Computed values

Calculations on monoclinic MgCd2ZnSe4 (Cm, monoclinic) with GGA-PBEsol yield a volume of the unit cell (16 atoms) of 417.1 Å³.

Calculations on LuHgIn (P63mc) with r²SCAN yield a volume of the unit cell (Z = 2) of 143.1 Å³.

With r²SCAN, we obtain for orthorhombic Lu7Ir5Te8 (Amm2, orthorhombic) a unit cell volume of 1028 Å³, a number of formula units Z of 2 and a volume per atom of 25.71 Å³.

Calculations on hexagonal Li5Ag (P-62m, hexagonal) with TPSS yield a conventional cell volume of 106.9 Å³, a number of atoms in the cell of 6 and a volume per atom of 17.81 Å³.

With r²SCAN, we obtain for orthorhombic Zr2ZnN (Cmcm, orthorhombic) a volume of the unit cell (Z = 4) of 249.7 Å³.

With r²SCAN, we obtain for Pd3CuZn (Cmcm) a cell volume V (Z = 4) of 276.8 Å³ and a volume per atom of 13.84 Å³.

With MACE-MPA-0+D3(BJ) (machine-learned potential), we obtain for rhombohedral Ta2Mo2O11 (R-3m, rhombohedral) a unit cell volume (hexagonal axes) of 755.1 Å³, a number of atoms in the cell of 45 and a volume per atom of 16.78 Å³.

With SevenNet-0 (machine-learned potential), we obtain for cubic TiFe2Ga (Fm-3m, cubic) a unit cell volume (16 atoms) of 197.5 Å³.

Calculations on tetragonal Zr3ScPt4Pd8 (I4/mmm, tetragonal) with PET-OMat-S (machine-learned potential) yield a unit cell volume (32 atoms) of 521.3 Å³.

With r²SCAN+rVV10, we obtain for tetragonal Cu2WSe4 (I-42m, tetragonal) a volume of the conventional unit cell (14 atoms) of 328.6 Å³.

With LAK, we obtain for Al2WO6 (P-31m) a conventional cell volume (9 atoms) of 84.83 Å³ and a volume per atom of 9.426 Å³.

Calculations on Ti4TaC4 (I4/m) with HSE yield a volume of the conventional unit cell (Z = 2) of 202.9 Å³.

Calculations on α-WSi2 with PET-MAD-S 1.6 (machine-learned potential) yield a cell volume (Z = 2) of 79.98 Å³.

Calculations on rhombohedral Ni3In2Te2 (R-3m, rhombohedral) with r²SCAN yield a volume of the conventional unit cell (hexagonal axes, Z = 3) of 403.3 Å³.

With PET-OMAD-S (machine-learned potential), we obtain for hexagonal CuSn4As3 (P-6m2, hexagonal) a cell volume (Z = 1) of 182.1 Å³.

Calculations on orthorhombic MnPdAs (Pnma, orthorhombic) with r²SCAN yield a volume of the unit cell of 192.5 Å³ and a number of atoms in the cell of 12.

With GFN1-xTB (tight binding), we obtain for monoclinic Ga2PAs (Pm, monoclinic) a unit cell volume of 278.2 Å³ and a number of formula units Z of 3.

With revPBE+D3, we obtain for orthorhombic Pb3(B3O7)(NO3) (Pnma, orthorhombic) (remark: D3 may have made this false) a unit cell volume of 944.5 Å³ and a number of formula units Z of 4.

Calculations on TiCoCuAl (P4mm) with GGA-PBEsol yield a volume of the unit cell of 50.63 Å³ and a number of atoms in the cell of 4.

With GGA-PBEsol, we obtain for orthorhombic Y4ZnGa3 (Imm2, orthorhombic) a conventional cell volume of 368.9 Å³ and a number of atoms in the cell of 16.

With revPBE0, we obtain for orthorhombic Na2AgP (Cmcm, orthorhombic) a cell volume V of 357.4 Å³ and a number of formula units Z of 4.

With r²SCAN, we obtain for AgInBr4 (P21/c) a cell volume V of 353.4 Å³, a number of formula units Z of 2 and a volume per atom of 29.45 Å³.

Calculations on cubic MgScPdCu (F-43m, cubic) with HSE12s yield a cell volume V of 270.9 Å³ and a number of formula units Z of 4.

With r²SCAN+rVV10, we obtain for orthorhombic CsGeIBr2 (Amm2, orthorhombic) a cell volume (10 atoms) of 373.2 Å³ and a volume per atom of 37.32 Å³.